When N on the O site (N_{O}) in Nb2Ba4TeO12 (R3m, rhombohedral) (Wyckoff 9b, (x, y, z) = (0.17, 0.83, 0.33)) is calculated with r²SCAN with HSE06 band edges, the emission linewidth at 300 K for electron capture by the 0 charge state is 0.70 eV.
We ran r²SCAN on Ca2Ni15Al2 (R-3m) and found that its nickel 3d occupation number per atom is 8.9, its band center ε_3d − EF of occupied Ni states is -2.01 eV, its aluminum 3p occupation number per atom is 2.5 and its band center ε_3p − EF of occupied Al states is -4.50 eV.
We ran r²SCAN on NbBa3KO6 (R-3c, rhombohedral) (for T = 600 K) and found that its median mean free path of heat-carrying phonons is 14 nm, its median group velocity of heat-carrying phonons is 2.3 km/s and its median phonon scattering time for heat-carrying modes is 5.8 ps.
When SiTe (P-3m1, trigonal) is calculated with optB86b-vdW, the mean atomic volume is 27.9 Å³/atom.
When Y4PtO16P3 (P1, triclinic) is calculated with r²SCAN (remark: the magnetic order is undecided), the max. atomic moment is 0.38 μB, the magnetisation μ0M is 0.04 T and the energy by which FM order is favored over the best competing order is -1 meV per magnetic atom.
When free holes in GaZn2PN4 (I-4, tetragonal) is calculated with r²SCAN + SOC, the S (900 K, doping 1e+18 cm⁻³) is 803 uV/K, the S (900 K, doping 1e+19 cm⁻³) is 604 uV/K, the S (900 K, doping 1e+20 cm⁻³) is 407 uV/K and the S (900 K, doping 1e+21 cm⁻³) is 221 uV/K.
When amorphous Al84Nb16 oxide is calculated with r²SCAN+rVV10 (remark: a learned potential made the glass), the density ρ is 3.664 g cm⁻³, the tensile modulus is 158.045 GPa, the mean cationic coordination number ⟨CN⟩ is 4.904, the mean bond length is 1.853 Å and the formation energy per atom (E_form) is -3.149 eV per atom.
When Ta2RhPt6 (C2/m) is calculated with r²SCAN, the real part ε1 of the complex permittivity for 633 nm light is 0.92 and the Im(ε) at 633 nm is 28.
When MoMg3N4 (Pmn21, orthorhombic) is calculated with HSE, the wavenumber of the lowest-lying optical phonon at the Brillouin zone centre (negative if imaginary) is 151.2 cm⁻¹.
When BiGaLa2 (Cmcm, orthorhombic) is calculated with r²SCAN+rVV10, the La-5d N(EF) per eV per La atom is 0.53, the La-4f N(EF) per eV per La atom is 0.049, the Ga-4s N(EF) per eV per Ga atom is 0.005, the Ga-4p N(EF) per eV per Ga atom is 0.39, the Bi-6s N(EF) per eV per Bi atom is 0.002 and the Bi-6p N(EF) per eV per Bi atom is 0.086.
When NiHf3N (Cmcm, orthorhombic) is calculated with Eliashberg theory (on r²SCAN's linear response, with PBEsol's spin-orbit correction), the r2SCAN electronic specific heat coefficient γ, including any spin-orbit correction is 6.20 mJ/(mol K²), the anisotropic Eliashberg Tc with the r2SCAN functional (incl. SOC correction, if any) is 0.0 K, the electron-phonon coupling parameter λel-ph is 0.30, the superconducting critical temperature Tc from the isotropic Eliashberg equations is 0.0 K, the λ⟨ω²⟩ (r2SCAN, with any SOC correction) is 180 meV² and the logarithmic average phonon frequency ω_log in r2SCAN, including any spin-orbit correction is 17.5 meV.
When holes in BaTiV2O8 (P-3m1) is calculated with r²SCAN + SOC, the (S²σ/τ)_max at T = 300 K is 8.1 ×10¹⁰ W/(m K² s), the (S²σ/τ)_max at T = 600 K is 18 ×10¹⁰ W/(m K² s) and the (S²σ/τ)_max at T = 900 K is 29 ×10¹⁰ W/(m K² s).
We ran r²SCAN+rVV10 on Cd41Hg5Te (P3, trigonal) and found that its formation energy per atom is 0.00 eV per atom.
When MoTiInO6 (P42nm, tetragonal) is calculated with r²SCAN+U, the C11 is 282 GPa, the C12 is 189 GPa, the C13 is 164 GPa, the C33 is 388 GPa, the C44 is 90.6 GPa and the C66 is 193 GPa.
We ran r²SCAN on Gd3SbO7 (Cmcm, orthorhombic) and found that its C44 is 102 GPa, its C55 is 91.9 GPa and its C66 is 83.6 GPa.
When La on the Ba site (La_{Ba}) in ThBaBr6 (Pmma, orthorhombic) (in the growth regime where the defect forms most readily) is calculated with r²SCAN+rVV10 with HSE06 band edges (remark: further charges may be stable; Its formation energy is below zero at every Fermi level, so either the crystal takes up this defect in bulk, or a competing phase that would limit it isn't listed), the ΔHf (EF = E_VBM + Eg/2) is -1.38 eV.